Simulation summary

[r²SCAN] O6 Ti1 W1 Zn1 [No. 163]: unit cell volume = 195.8 Å³, number of atoms in the cell = 18